Simulation summary

* PbGe4SSe4 in No. 160: DFT-r2SCAN unit cell volume (hexagonal axes) 728.3 Å³, number of formula units Z 3, volume per atom 24.28 Å³
* LiMnCuGe2 in P4/nmm: DFT-r2SCAN unit cell volume (10 atoms) 167.8 Å³
* Ca2Zn3S4Se in I-4m2: DFT-PBEsol unit-cell volume (20 atoms) 472.2 Å³
* TaNbO5 in No. 11: DFT-r2SCAN cell volume 194.6 Å³, number of formula units Z 2, volume per atom 13.90 Å³
* In2(CN2)3 in No. 12: DFT-HSE06 unit-cell volume (22 atoms) 310.9 Å³
* Ag2SnCdCl6 in No. 146: MACE-MPA-0 (machine-learned potential) unit cell volume (hexagonal axes) 801.2 Å³, number of formula units Z 3, volume per atom 26.71 Å³
* ScNi3Ge2 in No. 194: DFT-r2SCAN conventional cell volume 166.1 Å³, number of atoms in the cell 12, volume per atom 13.84 Å³
* TiGeO4 in No. 65: DFT-r2SCAN unit cell volume 118.6 Å³, number of atoms in the cell 12
* Na2Ga2Se3Te in R3m: PBE+D3(BJ) unit-cell volume (hexagonal axes) 637.7 Å³, number of formula units Z 3, volume per atom 26.57 Å³
* La2RuN3 in No. 71: DFT-r2SCAN unit-cell volume (Z = 2) 186.4 Å³
* MgAu2O4 in No. 88: DFT-HSE06 conventional cell volume (Z = 4) 332.4 Å³
* MgCdGe2P4 in I-4: DFT-PBEsol volume of the unit cell 352.1 Å³, number of formula units Z 2, volume per atom 22.00 Å³
* HfZrTiIn in No. 47: DFT-r2SCAN conventional cell volume 82.36 Å³, number of formula units Z 1
* sodium titanium disulfide (NaTiS2) in No. 164: DFT-r2SCAN unit cell volume (4 atoms) 72.42 Å³
* RbBC in No. 194: DFT-PBEsol unit-cell volume 74.83 Å³, number of atoms in the cell 6
* Pd4Cu3Zn in No. 229: DFT-PBEsol unit cell volume 209.9 Å³, number of formula units Z 2, volume per atom 13.12 Å³
* copper zinc silicon sulfide (Cu2ZnSiS4) in No. 62: r2SCAN+rVV10 cell volume (Z = 4) 578.6 Å³, volume per atom 18.08 Å³
* NiNbO4 in No. 12: DFT-PBEsol unit cell volume 284.4 Å³, number of atoms in the cell 24
* WPd3 in No. 47: DFT-r2SCAN unit cell volume 59.48 Å³, number of formula units Z 1
* lanthanum disilicate (La2Si2O7) in No. 12: SevenNet-l3i5+D3(BJ) (machine-learned potential) unit-cell volume 323.8 Å³, number of formula units Z 2, volume per atom 14.72 Å³
* InBAsSb in P4/mmm: SCAN cell volume V (4 atoms) 81.33 Å³
* LiCrTc2O6 in No. 146: DFT-r2SCAN unit cell volume (hexagonal axes) 305.4 Å³, number of atoms in the cell 30
* Pr2O3 in P-3m1: DFT-PBEsol unit cell volume 72.50 Å³, number of atoms in the cell 5
* ErCo3Ni2 in No. 191: DFT-r2SCAN unit cell volume 80.34 Å³, number of atoms in the cell 6, volume per atom 13.39 Å³
* HgCd4Ga2Se8 in I-4m2: r2SCAN+rVV10 cell volume V 810.6 Å³, number of formula units Z 2
* InAlSb2 in No. 156: DFT-PBEsol volume of the conventional unit cell 127.4 Å³, number of formula units Z 1
* Sr3Pd2Sn3 in No. 12: DFT-r2SCAN cell volume V 452.0 Å³, number of formula units Z 2
* CaLu2O4 in No. 63: DFT-PBE volume of the unit cell 383.0 Å³, number of formula units Z 4
* PdNiGe2 in No. 26: DFT-r2SCAN conventional cell volume (8 atoms) 117.6 Å³
* LiMgAgTe2 in No. 119: DFT-PBEsol unit-cell volume 268.1 Å³, number of formula units Z 2
* Mg2HgZnSe4 in No. 160: DFT-r2SCAN unit-cell volume (hexagonal axes) 628.1 Å³, number of formula units Z 3
* ordered Na0.5Li1.5Mo3Se4 in No. 1: DFT-r2SCAN conventional cell volume 346.3 Å³, number of atoms in the cell 18